compound; space group; system; method; result
Ta5S8; C2/m; +1.6% biaxial strain in the (100) plane; r2SCAN+D3(BJ); "density of states within about 0.4 eV of the Fermi level 0.345 states/eV per atom; energy relative to the unstrained cell 7.299 meV/atom; mean in-plane stress, positive in tension 4.064 GPa"
NiIrSn₂; Pmma; -; r2SCAN; "width of hyperbolic range 0.00 eV; mean interband ε2 from 800 to 2500 nm 32"
Na₃GeTe₃; P2₁/c; (010) surface; r2SCAN+rVV10; surface energy 0.27 J/m2
KNa2RhF8; P2/m; -; HSE06; "sizes of the largest moments within atomic spheres (Rh) 0.68 μB; sizes of the largest moments within atomic spheres (F) 0.45 μB"
Ca₂MnV₂O₈·2H₂O; P1̄; -; r2SCAN+U; "quadrupole coupling size (Mn) 26.0 MHz; highest NQR line (Mn) 7.52 MHz; field gradient Vzz (V) 3.42 ×10²¹ V/m²; field gradient's asymmetry (V) 0.53; quadrupole coupling size (V) 4.30 MHz; highest NQR line (V) 0.894 MHz"
RbTl₂BiBr₆; R3; -; r2SCAN+rVV10; distance to the next valence band 0.07 eV
Li₅Ni₂Fe₅O₁₂; C2; -; r2SCAN+U; "density 4.80 g/cm³; energy above competing phases 23 meV/atom"
Sm2O2(CN2); P-3m1; interstitial O; r2SCAN with HSE06 band edges; "zero phonon line (electron capture at charge 0) 2.98 eV; relaxation energy (electron capture at charge 0) 2.92 eV"
Y₄Sb₃Se; Cmmm; -; r2SCAN+rVV10; "electrons per atom (filled shells, Y 4d) 2.0; band centre from the Fermi level (filled shells, Y 4d) -3.27 eV; electrons per atom (filled shells, Sb 5s) 1.5; band centre from the Fermi level (filled shells, Sb 5s) -9.76 eV; electrons per atom (filled shells, Sb 5p) 3.9; band centre from the Fermi level (filled shells, Sb 5p) -2.87 eV"
Sr₂Sn; Pnma; -; r2SCAN; "rms displacement along one axis at 0 K (Sr) 0.050 Å; rms displacement along one axis at 0 K (Sn) 0.044 Å"
Cu₂InAlSe₄; I4̄; V_Se center, growth conditions giving the lowest defect formation energy; r2SCAN with HSE06 band edges; formation energy with Fermi level in mid gap 1.88 eV
C8H24AsGaSi2; P-1; -; HSE06; calculated band gap 5.06 eV